crystal, symmetry, functional, result
Pb2MnWO6, Fm-3m, r²SCAN+U, volume of the unit cell (Z = 4) 531.6 Å³; volume per atom 13.29 Å³
KAlZr2O6, Fm-3m, MACE-MPA-0 (machine-learned potential), unit cell volume (40 atoms) 587.1 Å³
V3Cu2 intermetallic, "I4/mmm, No. 139", DFT (r2SCAN), volume of the conventional unit cell (10 atoms) 125.4 Å³
zirconium tantalum selenide (ZrTaSe4), "P-3m1, No. 164", optB88-vdW, unit-cell volume (6 atoms) 145.5 Å³
Ba4SiBr4, "P-1, No. 2", PET-OMAD-S (machine-learned potential), unit cell volume (9 atoms) 381.5 Å³
Zr4PdAu intermetallic, "I422, No. 97", r²SCAN+SOC, volume of the unit cell (Z = 2) 247.1 Å³
marcasite-type osmium diantimonide, -, r²SCAN+rVV10, unit cell volume (Z = 2) 128.7 Å³; volume per atom 21.45 Å³
Ag2CdSiS4, I-4, DFT (r2SCAN), cell volume V (16 atoms) 357.3 Å³